Simulation summary

| crystal | space group | theory | valence spin splitting [meV] | valence spin splitting coefficient α [eV Å] | conduction spin splitting [meV] | conduction spin splitting coefficient α [eV Å] |
|---|---|---|---|---|---|---|
| C12H12Cl4N2O4 | C2/c | r²SCAN + SOC | 0.00 | 0.00 | 0.00 | 0.00 |
| AsCd3I3 | Pm | r²SCAN + SOC | 0.00 | 0.08 | 0.00 | 0.25 |